Calculations on C12H8Ag2N8O6 (No. 15) with r²SCAN+rVV10 shifted to the HSE06 gap yield a refractive index at long wavelengths of 1.96, an electronic permittivity of 3.83, a refractive index at 589 nm of 2.10, a birefringence at long wavelengths of 0.536, a birefringence at 589 nm of 0.639 and an onset of direct absorption at 1 per μm of 2.45 eV.
Calculations on Y2LaCaSb4 (No. 10) with r²SCAN+rVV10 yield a states at the Fermi level per eV per atom of its element (Ca 3d) of 0.24, a states at the Fermi level per eV per atom of its element (La 5d) of 0.24, a states at the Fermi level per eV per atom of its element (La 4f) of 0.070, a states at the Fermi level per eV per atom of its element (Y 4d) of 0.17, a states at the Fermi level per eV per atom of its element (Sb 5s) of 0.003 and a states at the Fermi level per eV per atom of its element (Sb 5p) of 0.56.
Calculations on TiS3 (titanium trisulfide) (No. 11) with r²SCAN+rVV10 yield an electrons per atom (filled shells, Ti 3d) of 2.7, a band centre from the valence band top (filled shells, Ti 3d) of -2.69 eV, an electrons per atom (filled shells, S 3p) of 4.4 and a band centre from the valence band top (filled shells, S 3p) of -3.44 eV.
Calculations on a N(i) center in VMg2N3 (No. 36) with r²SCAN with HSE06 band edges yield a zero phonon line (electron capture at charge +1) of 2.25 eV, a relaxation energy (electron capture at charge +1) of 1.12 eV, an emission peak if radiative (electron capture at charge +1) of 1.14 eV and an emission width at 300 K (electron capture at charge +1) of 0.75 eV.
Calculations on Ca2GeO4 (calcium orthogermanate) (No. 70) with r²SCAN yield an electron density of states mass of 0.44 m_e, an effective density of conduction states at 300 K of 7.2e+18 per cm³, a distance to the next conduction band of 1.41 eV, a hole mass of 2.3 m_e, a hole density of states mass of 3.3 m_e and an effective density of valence states at 300 K of 1.5e+20 per cm³.
With HSE, we obtain for Tl substituting for K in KH4F5 (C2/c) (1 in 4) a calculated widest gap near the Fermi level of 7.507 eV and a calculated gap between filled and empty levels of 7.507 eV.
Calculations on Ti2MnNi4Sb4 (I-42m) with r²SCANh yield a formation energy of -0.52 eV/atom.
With SevenNet-l3i5 (machine-learned potential), we obtain for IrCa2B (No. 160) a lowest optical phonon at the zone centre (negative if imaginary) of 117.4 cm⁻¹.
Calculations on the orthorhombic palladium diselenide(001) surface (slab: large) with the study of adsorption in BEEF-vdW (on RPBE's structures) yield a spread of the adsorption energy of O over BEEF-vdW's ensemble of 0.19 eV, a spread of the adsorption energy of CO over BEEF-vdW's ensemble of 0.04 eV and a spread of the adsorption energy of O less that of CO over BEEF-vdW's ensemble of 0.19 eV.
With r²SCAN+U shifted to the HSE06 gap, we obtain for Nb2Mn4O9 (No. 9) a refractive index at long wavelengths of 2.20, an electronic permittivity of 4.85, a refractive index at 589 nm of 2.30, a birefringence at long wavelengths of 0.057, a birefringence at 589 nm of 0.062 and a Abbe number of 16.
With PET-OMAD-S (machine-learned potential), we obtain for Al2GaIn3N6 (No. 156) (under biaxial strain of -1.2% in the (0001) plane) a lowest optical phonon at the zone centre (negative if imaginary) of 50.03 cm⁻¹.
With r²SCAN + spin-orbit coupling, we obtain for Sn4MnNb (No. 180) an orbital moments (spins along c, Nb) of 0.001 μB and an orbital moments (spins along a, Nb) of 0.006 μB.
Calculations on Zn0.54In0.31Al0.15O1.23 glass with r²SCAN+rVV10 (remark: a learned potential made the glass) yield a mean Born charge (Al) of 2.72 e, a mean Born charge (In) of 3.17 e, a mean Born charge (O) of -2.05 e and a mean Born charge (Zn) of 2.09 e.
With HSE, we obtain for CoSrSi (No. 129) a lowest optical phonon at the zone centre (negative if imaginary) of 93.43 cm⁻¹.
With r²SCAN, we obtain for GeN (No. 58) a calculated least direct gap of 1.27 eV.
Calculations on UPaKO6 (No. 74) with r²SCAN yield a hole mass (along b) of 2.0 m_e, a hole mass (along a) of 2.5 m_e and a hole mass (along c) of 3.6 m_e.
With HSE, we obtain for Cl on O's site next to a vacancy of O in alpha-Al2O3 (R-3c) a binding energy (positive if they attract) (Fermi level at the valence band's top) of -0.35 eV, a binding energy (positive if they attract) (Fermi level at mid-gap) of 0.29 eV and a binding energy (positive if they attract) (between neutral defects) of 1.76 eV.
Calculations on CoRh3As4 (Pm) with HSE yield a calculated band gap of 0.00 eV.
With r²SCAN, we obtain for BiPbAlGaMgLi (No. 6) a volume of 24.3 Å³/atom.
Calculations on ordered Al0.5Ga0.5 (No. 187) (lattice fixed to that of MgGa) with HSE yield a calculated band gap of 0.00 eV.
With r²SCAN, we obtain for GaMnNd3S7 (No. 173) (at a temperature of 300 K) a cubic forces at classical thermal displacements percent of harmonic of 18, a four phonon percent of heat carrying phonons scattering of 4 and a tunnelling percent of conductivity of 12.
With GGA-PBEsol, we obtain for oxide argyrodite Li6PO5Br a calculated band gap of 5.29 eV.
Calculations on KI2F12H (No. 140) with r²SCAN yield a gap slope with pressure of -32.9 meV/GPa, a calculated gap slope with log volume of 0.71 eV, a calculated least direct gap slope with log volume of 0.71 eV and a hydrostatic bulk modulus of 21.5 GPa.
Calculations on the junction between In0.0625Ga0.9375N and In0.25Al0.1875Ga0.5625N on GaN(0001) with HSE06 + spin-orbit coupling (remark: this method failed a lab check: barrier for holes) yield a hole barrier from the first layer into the second of 0.00179 eV.